DFT results

When Sc9Ni2Pd [Immm] is calculated with PET-OMat-S (machine-learned potential), the cell volume V (24 atoms) is 491.4 Å³. When Ru2GeSb [Pmc21] is calculated with SOGGA11, the cell volume is 135.7 Å³ and the number of atoms in the cell is 8. When triclinic GaHg5OP2 [P-1] is calculated with r²SCAN+rVV10, the unit cell volume (Z = 8) is 1668 Å³. We ran SCAN on B2 RuGa [Pm-3m] and found that its unit cell volume is 26.63 Å³ and its number of atoms in the cell is 2. When FeNiB [Fmmm] is calculated with PBEsol, the cell volume is 205.4 Å³ and the number of atoms in the cell is 24. We ran r2SCAN on orthorhombic GeO4Sn [Cmmm] and found that its unit cell volume (12 atoms) is 128.6 Å³. We ran r2SCAN on orthorhombic Al3Ca2Ga5 [C222] and found that its unit-cell volume (20 atoms) is 395.4 Å³. We ran HSE06 on tetragonal BaGeKLiO4 [I-4] and found that its unit cell volume is 236.2 Å³ and its number of atoms in the cell is 16. When hexagonal F9Fe3K2Rb [P63/mmc] is calculated with PBE+U, the volume of the unit cell is 462.9 Å³ and the number of formula units Z is 2. When tetragonal BaBr4Zn [I41/a] is calculated with r2SCAN, the cell volume V (24 atoms) is 790.6 Å³. When MoPbS4 [Cmmm] is calculated with PET-OMAD-S (machine-learned potential), the conventional cell volume (12 atoms) is 276.3 Å³ and the volume per atom is 23.03 Å³. When Cd4Zn2Se5Te [P3m1] is calculated with Stillinger-Weber (force field), the unit cell volume (Z = 1) is 321.8 Å³ and the volume per atom is 26.82 Å³. We ran r2SCAN on Rb2Tl2V2O7 [P-3m1] and found that its unit cell volume is 243.5 Å³ and its number of formula units Z is 1. We ran HSE06+D3 on cubic Be4PoTe3 [P-43m] and found that its cell volume V (Z = 1) is 174.3 Å³. We ran r2SCAN on HgF2 [Pnma] and found that its unit-cell volume is 155.5 Å³, its number of atoms in the cell is 12 and its volume per atom is 12.96 Å³. When cubic Ba7Mo4O24Tc4 [P-43m] is calculated with r2SCAN, the conventional cell volume is 516.0 Å³, the number of formula units Z is 1 and the volume per atom is 13.23 Å³.